{"compound": "monoclinic Ca₈Ir₂Zn", "space_group": "Cm, monoclinic", "method": "r2SCAN meta-GGA", "unit cell volume [Å³]": 657.1, "number of atoms in the cell": 22}
{"compound": "ScBiIn2O6", "space_group": "P-3m1", "method": "GGA-PBEsol", "unit cell volume (Z = 1) [Å³]": 140.0}
{"compound": "monoclinic Rb₃Ca₂NbO₆", "space_group": "C2/m, monoclinic", "method": "HSEsol", "unit cell volume (24 atoms) [Å³]": 371.5}
{"compound": "MAX-phase Ti₂GaC", "method": "PET-OMAD-S (machine-learned potential)", "unit cell volume [Å³]": 106.7, "number of formula units Z": 2}
{"compound": "tetragonal SnZnSSe", "space_group": "P4/mmm, tetragonal", "method": "DFT-LDA", "unit cell volume [Å³]": 82.33, "number of formula units Z": 1}
{"compound": "Ge2SeTe", "space_group": "R-3m", "method": "HSE06 hybrid DFT", "unit cell volume (hexagonal axes) [Å³]": 581.5, "number of formula units Z": 6, "volume per atom [Å³]": 24.23}
{"compound": "InSb", "method": "RPBE+D3", "unit cell volume [Å³]": 284.8, "number of atoms in the cell": 8}
{"compound": "orthorhombic Fe₃O₄", "space_group": "Pmma, orthorhombic", "method": "r2SCAN+U", "unit cell volume (Z = 2) [Å³]": 154.1}
{"compound": "tetragonal PdFe₈", "space_group": "I4/mmm, tetragonal", "method": "vdW-DF2", "unit cell volume (Z = 2) [Å³]": 235.0}
{"compound": "monoclinic MoCr₃B₄", "space_group": "Pm, monoclinic", "method": "GGA-PBEsol", "unit cell volume [Å³]": 69.83, "number of atoms in the cell": 8, "volume per atom [Å³]": 8.729}
{"compound": "CsRbSc6In6(NO2)2F40", "space_group": "P-1", "method": "r2SCAN meta-GGA", "unit cell volume [Å³]": 931.8, "number of formula units Z": 1}
{"compound": "tetragonal SmNi₂Sb₂", "space_group": "P4/nmm, tetragonal", "method": "SevenNet-l3i5 (machine-learned potential)", "remark": "not the ground state", "unit cell volume [Å³]": 198.5, "number of formula units Z": 2}